OFR2 run on MnCuZn6 (space group #123), +3% biaxial strain parallel to (001) finished: net magnetization = 0.39 μB per atom
r2SCAN+rVV10 run on rhombohedral RbLaS2(10-14) covered by cubic SiC2N4(110) finished: shortest interfacial contact distance = 2.51 angstrom
DFT-r2SCAN run on Ba3SrO4 (space group #65) finished: atomic volume = 20.3 Å³ per atom
DFT (LDA) run on CdPbSSe (space group #187) finished: K0 = 71 GPa
DFT-r2SCAN run on Ti2Cd2O (space group P-3m1) finished: net magnetization = 0.00 μB per atom
DFT-HSE06 run on Ca3P4O13 (space group #15) finished: theoretical minimum direct energy gap = 7.26 eV, theoretical band gap with SOC = 7.23 eV
HSEsol run on Ti4Mo3 (space group #166), (10-11)-oriented surface, film thickness 11.3 Å (remark: doubtful: it includes the strain energy of another functional's geometry) finished: surface formation energy = 2.56 J/m2
SCAN run on CaPdP (space group #194), +1% biaxial strain parallel to (10-10) finished: density of electronic states g(E) within roughly 0.2 eV on either side of the Fermi level = 0.557 states/eV per atom
DFT-r2SCAN run on WNiPt6 (space group #139) finished: net magnetization = 0.00 μB per atom
DFT-r2SCAN run on CaScAlSiO6 (space group #5), evaluated at temperature T = 600 K finished: 50% thermal conductivity accumulation frequency = 82 cm-1, 90% thermal conductivity accumulation frequency = 281 cm-1
r2SCAN+rVV10 run on glassy Sb–Te–Se (23 at.% Sb, 38 at.% Te and 39 at.% Se) (remark: a learned potential made the glass) finished: specific heat capacity in the harmonic approximation at 100 K = 0.188 kJ/(kg K), specific heat capacity in the harmonic approximation at 150 K = 0.210 kJ/(kg K), specific heat capacity in the harmonic approximation at 200 K = 0.219 kJ/(kg K), specific heat capacity in the harmonic approximation at 250 K = 0.223 kJ/(kg K), specific heat capacity in the harmonic approximation at room temperature = 0.226 kJ/(kg K), specific heat capacity in the harmonic approximation at 400 K = 0.229 kJ/(kg K)
DFT-r2SCAN run on Sc5Ni4Si6 (space group Immm) finished: K0 = 133 GPa